First-principles data

- ordered LiCaSb0.5As0.5 (Pmm2): PET-OMAD-S (machine-learned potential) volume of the conventional unit cell 136.4 Å³, number of atoms in the cell 6
- Ca2 In1 Zn3 (Cm): r2SCAN+D3(BJ)-ATM volume of the conventional unit cell 262.6 Å³, number of formula units Z 2
- Al1 Cu14 Sc1 (Pmm2): r2SCAN meta-GGA volume of the conventional unit cell 195.4 Å³, number of formula units Z 1
- Ge1 O6 Th2 (Ccce): r2SCAN meta-GGA volume of the conventional unit cell (36 atoms) 481.0 Å³, volume per atom 13.36 Å³
- HfTiSbSe6 (P21/m): r2SCAN+rVV10 volume of the conventional unit cell 1855 Å³, number of atoms in the cell 72
- hexagonal LiBH4: r2SCAN meta-GGA volume of the conventional unit cell 109.7 Å³, number of atoms in the cell 12
- rutile MoO2 (P42/mnm): SevenNet-l3i5 (machine-learned potential) volume of the conventional unit cell 73.07 Å³, number of atoms in the cell 6, volume per atom 12.18 Å³
- w-AlN: OFR2 volume of the conventional unit cell 41.88 Å³, number of atoms in the cell 4
- Ti4RuCo4Ni (P4/mmm): DFT (PBEsol) volume of the conventional unit cell (10 atoms) 123.8 Å³
- MgZnO2 (P-6m2): r2SCAN meta-GGA volume of the conventional unit cell 44.56 Å³, number of formula units Z 1
- Al1 K1 S2 (R-3m): DFT (PBEsol) volume of the conventional unit cell (hexagonal axes) 241.7 Å³, number of atoms in the cell 12, volume per atom 20.14 Å³
- BaBi2 (C2/m): r2SCAN+SOC volume of the conventional unit cell (Z = 4) 486.5 Å³
- SnSi7 (R3): DFT (PBEsol) volume of the conventional unit cell (hexagonal axes) 462.7 Å³, number of formula units Z 3
- TlRuBrCl6 (P1): r2SCAN+rVV10 volume of the conventional unit cell (Z = 1) 262.1 Å³, volume per atom 29.12 Å³
- Al1 H1 Se1 (I212121): r2SCAN+rVV10 volume of the conventional unit cell (12 atoms) 242.9 Å³
- Al3 Ru4 Ti1 (I4/mmm): r2SCAN meta-GGA volume of the conventional unit cell (Z = 2) 216.8 Å³